formula  space group  functional  volume of the unit cell [Å³]  number of formula units Z
As2Na2OZr2  #139  r2SCAN meta-GGA  289.2  2